First-principles data

r2SCAN predicts that a neutral Ga vacancy (site 2 of 2) in MgGa2SnN4 in Pm (32-atom cell) has a net spin moment of the cell of 3 μB and a largest spin moment on one atom of 0.689 μB.
r2SCAN predicts that a neutral F vacancy (V_F) (2-fold site) in CuAg3F8 in R-3m (24 atoms per supercell) (remark: doubtful: the moment doesn't fit the electron count, so bands are partly filled on this k-mesh) has a net spin moment of the cell of 0.895 μB and a largest spin moment on one atom of 1.076 μB.
optB88-vdW gives Bi replacing Si (Bi_Si) in beta-cristobalite silicon(IV) oxide in I-42d (doped with 25% bismuth) a net spin moment of the cell of 1 μB and a largest spin moment on one atom of 0.270 μB.
LDA predicts that Ti substituting for V in Ba3V2O8 in R-3m (1 in 4) has a net spin moment of the cell of 1 μB and a largest spin moment on one atom of 0.332 μB.
optB86b-vdW gives In replacing Si (In_Si) in dimagnesium silicate in P-3m1 (doped with 25% indium) a net spin moment of the cell of 0.914 μB and a largest spin moment on one atom of 0.207 μB.
PBEsol predicts that a neutral Zn-on-Ni antisite (Zn_Ni) (site 1 of 2) in SnZnNi6 in P-6m2 (24 atoms per supercell) (remark: doubtful) has a net spin moment of the cell of 0.000 μB.
r2SCAN gives Mo replacing vanadium (Mo_V) (site 1 of 4) in V2O3F3 in P1 (1 out of 12) a net spin moment of the cell of 7 μB and a largest spin moment on one atom of 0.772 μB.
HSEsol gives neutral H at an interstitial site (H_i) in TiHfBr6 in P-31m (24 atoms per supercell) a net spin moment of the cell of 3 μB and a largest spin moment on one atom of 1.492 μB.
r2SCAN predicts that Au replacing Mg (Au_Mg) in ZnMgS2 in P3m1 (1 out of 9) has a net spin moment of the cell of 0.999 μB and a largest spin moment on one atom of 0.271 μB.
r2SCAN+rVV10 predicts that a neutral W vacancy (V_W) (6-fold site) in W2AgYO8 in C2/m (24 atoms per supercell) has a net spin moment of the cell of 2 μB and a largest spin moment on one atom of 0.623 μB.
PBEsol predicts that Zr replacing Ti (Zr_Ti) in TiSrF5 in C2/c (1 out of 4) has a net spin moment of the cell of 4 μB and a largest spin moment on one atom of 0.998 μB.
vdW-DF-cx predicts that Ag replacing Si (Ag_Si) (site 2 of 3) in orthorhombic barium silicide (1 out of 16) (remark: doubtful: the moment doesn't fit the electron count, so bands are partly filled on this k-mesh) has a net spin moment of the cell of 0.501 μB and a largest spin moment on one atom of 0.036 μB.
vdW-DF-cx predicts that Ag replacing Ge (Ag_Ge) in GeHfO3 in R3m (1 out of 7) has a net spin moment of the cell of 1 μB and a largest spin moment on one atom of 0.125 μB.
PBEsol predicts that a neutral Zn vacancy (V_Zn) (site 8 of 8) in Zn8SSe7 in R3m (48 atoms per supercell) (remark: doubtful: the moment doesn't fit the electron count, so bands are partly filled on this k-mesh) has a net spin moment of the cell of 0.860 μB and a largest spin moment on one atom of 0.108 μB.
HSEsol predicts that neutral H at an interstitial site (H_i) in cupric chromite in Fd-3m (28 atoms per supercell) (remark: doubtful) has a net spin moment of the cell of 21 μB and a largest spin moment on one atom of 2.867 μB.
PBEsol gives a neutral O vacancy in Ba3SnO in Imma (30-atom cell) (remark: doubtful: the moment doesn't fit the electron count, so bands are partly filled on this k-mesh) a net spin moment of the cell of 1.191 μB and a largest spin moment on one atom of 0.031 μB.
PBEsol predicts that B replacing Ge (B_Ge) in calcium metagermanate perovskite in Pnma (1 out of 8) has a net spin moment of the cell of 1 μB and a largest spin moment on one atom of 0.374 μB.
r2SCAN gives S replacing N (S_N) (site 2 of 2) in AlTi4N3 in P6_3/mmc (doped with 4.17% sulfur) (remark: doubtful) a net spin moment of the cell of 0.950 μB.
PBEsol+SOC gives Zn substituting for Li in Li3TaO4 in I-43m (1 in 12) a net spin moment of the cell of 0.988 μB, a largest spin moment on one atom of 0.368 μB and a largest orbital moment on one atom, in size of 0.052 μB.
r2SCAN predicts that P replacing Se (P_Se) (next to 1 Ga and 3 V) in GaCoV3Se8 in R3m (1 out of 16) has a net spin moment of the cell of 9 μB and a largest spin moment on one atom of 1.350 μB.
rVV10 gives Al replacing Cr (Al_Cr) in 2H-chromium disulfide (1 out of 8) a net spin moment of the cell of 2.949 μB and a largest spin moment on one atom of 0.978 μB.
BEEF-vdW gives a neutral Y vacancy (V_Y) in Al2Sc3YN6 in P-3m1 (48 atoms per supercell) (remark: doubtful: the moment doesn't fit the electron count, so bands are partly filled on this k-mesh) a net spin moment of the cell of 1.925 μB and a largest spin moment on one atom of 0.164 μB.
r2SCAN gives Co replacing Cu (Co_Cu) in In2CuNi2 in P-3m1 (1 out of 6) (remark: doubtful) a net spin moment of the cell of 2.795 μB.
PBEsol gives Cr replacing Fe (Cr_Fe) in a sheet of Ga2Fe2S5 (1 out of 8) (remark: not the ground state) a net spin moment of the cell of 0.040 μB and a largest spin moment on one atom of 1.875 μB.